First-principles data

DFT-r2SCAN gives NbAs2 in C2/m, monoclinic a ΔH_f of -0.61 eV/atom.
DFT-r2SCAN predicts that SrLa4Si3O13 in P-3, trigonal has a ΔH_f of -3.57 eV/atom.
DFT-PBEsol gives ordered Ta0.4Nb0.6 in I4/mmm, tetragonal a ΔH_f of 0.00 eV/atom.
DFT-r2SCAN predicts that Co12PdCu2 in C2/m, monoclinic has a ΔH_f of 0.03 eV/atom.
DFT-r2SCAN predicts that NpAm2O6 in P-3m1, trigonal has a ΔH_f of -3.32 eV/atom.
DFT-r2SCAN predicts that Ba3CaHf2Se8 in P-3m1 has a ΔH_f of -1.88 eV/atom.
r2SCAN+rVV10 predicts that KNaAgSb in P21/m, monoclinic has a ΔH_f of -0.45 eV/atom.
DFT-r2SCAN gives PtO2F in C2221, orthorhombic a ΔH_f of -0.39 eV/atom.
r2SCAN+rVV10 predicts that Rh3Ni3Ru2Al8 in P4/mmm (P4/mmm order with 83% unlike pairs) has a ΔH_f of -0.87 eV/atom.
DFT-r2SCAN gives NaLaNiH6 in P3m1 a ΔH_f of -0.40 eV/atom.
OFR2 gives Hg5ZnSe5Te in P3, trigonal a ΔH_f of -0.28 eV/atom.
DFT-r2SCAN gives UCu5Sn in P63/mmc, hexagonal a ΔH_f of -0.10 eV/atom.
DFT-r2SCAN gives Hf3Pd4In2 in P-3m1, trigonal a ΔH_f of -0.62 eV/atom.
DFT-r2SCAN gives Ca2Pt4AgSi3 in P-4m2, tetragonal a ΔH_f of -0.86 eV/atom.
DFT-r2SCAN predicts that Ta2NiAl in P4mm, tetragonal has a ΔH_f of -0.30 eV/atom.
DFT-r2SCAN predicts that Fe12GaSi3 in R-3m, rhombohedral has a ΔH_f of -0.16 eV/atom.
r2SCAN+rVV10 predicts that KAuPaTe4 in P21/m, monoclinic has a ΔH_f of -0.79 eV/atom.
DFT-r2SCAN gives Nb2PtGa in Pmmm, orthorhombic a ΔH_f of -0.52 eV/atom.
DFT-r2SCAN gives YScO3 in P63cm, hexagonal a ΔH_f of -3.84 eV/atom.
DFT-r2SCAN gives CaScHfIr2 in I-4m2, tetragonal a ΔH_f of -0.81 eV/atom.
DFT-PBEsol predicts that YGaSiGe in P4/mmm, tetragonal ((2+2) SL) has a ΔH_f of -0.47 eV/atom.
DFT-r2SCAN predicts that AgInSeS in R3m, rhombohedral has a ΔH_f of -0.50 eV/atom.
DFT-r2SCAN predicts that Fe5Rh in Cmmm has a ΔH_f of -0.11 eV/atom.
DFT-r2SCAN gives In5Ge3 in P-3 a ΔH_f of 0.03 eV/atom.
DFT-HSE06 predicts that VPt2Al in Fm-3m, cubic has a ΔH_f of -0.93 eV/atom.
r2SCAN+D4 gives MgZn7Si4 in P-43m a ΔH_f of 0.08 eV/atom.
DFT-r2SCAN predicts that La8Ti3W13O51 in P3m1, trigonal has a ΔH_f of -2.83 eV/atom.
DFT-r2SCAN gives MgRh4Ir3 in C2/m, monoclinic a ΔH_f of -0.14 eV/atom.
r2SCAN+rVV10 predicts that BaNi2 in P21/m has a ΔH_f of 0.09 eV/atom.
r2SCAN+rVV10 gives Nb2OTe2 in P-1, triclinic a ΔH_f of -1.16 eV/atom.
DFT (LDA) gives SrLa2SnO6 in R-3, rhombohedral (remark: doubtful: it includes the strain energy of another functional's geometry) a ΔH_f of -3.13 eV/atom.
DFT-r2SCAN gives Y3NiPt2Sn3 in P-62m, hexagonal a ΔH_f of -1.05 eV/atom.